Calculations on D019 SnNi$_{3}$ with PBEsol + SOC yield a phonon energy below which half of the resistivity at 77 K lies of 17 meV.
Calculations on In$_{3}$BiTe$_{2}$ [I4/mmm] with r2SCAN meta-GGA yield a phonon energy below which half of the resistivity at 77 K lies of 8.2 meV.